{"formula": "AlPS4", "sg": "I-4", "xc": "rev-vdW-DF2", "ΔH_f [eV per atom]": -0.69}
{"formula": "Ti₅Te₈", "sg": "C2/m", "xc": "AM05", "volume [Å^3/atom]": 24.7}
{"formula": "BaB₁₂H₁₂", "sg": "P31c", "xc": "r²SCAN", "remark": "signs depend on the cell's orientation", "electro-optic tensor element r33 [pm/V]": -4.48, "electro-optic tensor element r51 [pm/V]": 2.49, "electro-optic tensor element r13 [pm/V]": 2.36, "electro-optic tensor element r11 [pm/V]": -0.04}
{"formula": "YCrO3", "sg": "R-3c", "xc": "r2SCAN with spin–orbit coupling", "orbital moment of Cr for c-axis magnetisation [μB]": -0.025, "orbital moment of Cr for a-axis magnetisation [μB]": -0.022}
{"formula": "Bi10Se3", "sg": "R-3m", "case": "(0001) surface", "xc": "r2SCAN+D4", "work function Φ [eV]": 4.10}
{"formula": "Sr₃Ir₄Ga₂", "sg": "C2/m", "xc": "r²SCAN", "ε_1 at 633 nm": 3.3, "imaginary relative permittivity (2nk) at 633 nm": 15}
{"formula": "PdTeO₃", "sg": "P2₁/m", "case": "-1% biaxial strain parallel to (001)", "xc": "GW (G0W0 from r2SCAN)", "calculated lowest direct band-gap energy E_dir [eV]": 1.990}
{"formula": "ZrIr₂SSe₅", "sg": "Cm", "case": "at 3 GPa", "xc": "rVV10", "calculated bandgap [eV]": 0.00}
{"formula": "WSSe", "sg": "Pnma", "case": "sheet, 1 layer", "xc": "rVV10", "cleavage energy E_cl [J/m²]": 0.44}
{"formula": "Na2SO3", "sg": "P-3", "case": "temperature: 300", "xc": "Boltzmann equation in PET-MAD, on a structure that the potential relaxed and DFT didn't", "mean ratio of phonon linewidth to phonon frequency at 300 K from the Boltzmann equation with MLIP force constants [%]": 9.05}
{"formula": "orthorhombic PtSi", "sg": "Pnma", "case": "Cu substituting for Pt, 25% Cu", "xc": "PBEsol", "D(E) averaged from about 0.4 eV below to about 0.4 eV above E_F [states/eV per atom]": 0.284}
{"formula": "vanadium phosphide/zinc oxide (0001)", "xc": "r²SCAN", "areal energy density of the interface [J/m²]": -0.37}
{"formula": "Co2NiSb6", "sg": "P-31m", "xc": "r²SCAN", "N_3d(E_F) of Co in states/(eV·Co atom)": 0.65, "N_3d(E_F) of Ni in states/(eV·Ni atom)": 0.18, "N_5s(E_F) of Sb in states/(eV·Sb atom)": 0.023, "N_5p(E_F) of Sb in states/(eV·Sb atom)": 0.41}
{"formula": "Sc₅AgAl₄", "sg": "P4/mmm", "xc": "r²SCAN", "interband contribution to ε_2 at 3 eV": 12, "interband contribution to ε_2 at 5 eV": 6.0}
{"formula": "V2O5", "sg": "Cc", "case": "Cl on O's site, site 4a at 0.52 0.16 0.02", "xc": "r2SCAN with HSE06 band edges", "trap level E_t − E_v (+/0) [eV]": 2.09, "trap depth E_c − E_t (+/0) [eV]": 0.89}
{"formula": "PrCu₂Al₃", "sg": "P6/mmm", "xc": "PBEsol", "volume [Å^3/atom]": 17.0}